DFT results

- amorphous Hf51Al34La15 oxide: r²SCAN+rVV10 (remark: a learned potential made the glass) 300 K min. thermal conductivity (Cahill-Pohl) 0.99 W/m·K, Cahill-Pohl minimum thermal conductivity at high temperature 1.1 W/m·K, vL 5.22 km/s, transverse sound velocity vt 2.76 km/s